compound, symmetry, method, lowest optical phonon frequency at Γ (imaginary shown as negative) [cm^-1]
Sc2Si, "P-3m1, #164", rVV10, 172.2